DFT results

crystal, space group, functional, bandgap of the HSE06 calculation used as input to G0W0 [eV]
MgFeCrO₄, Imma, DFT (HSE06), 2.73